Calculated properties

## AgO5PSn (space group C2/c), interstitial O (O_i)
r²SCAN with HSE06 band edges results
remark: further charges may be stable
emission bandwidth at room temperature for hole capture by a center of charge -2: 0.53 eV

## In<sub>3</sub>AsSe<sub>6</sub> (space group P-1), V<sub>Se</sub>, on the 2i (0.26, 0.95, 0.09) site
r²SCAN+rVV10 with HSE06 band edges results
remark: further charges may be stable
full width at half maximum of the emission band at room temperature for electron capture at charge +1: 0.40 eV